Q: What does r²SCAN+rVV10 give for LiTaIrGa [F-43m]?
A: The volume of the unit cell is 227.0 Å³, the number of formula units Z is 4 and the volume per atom is 14.19 Å³.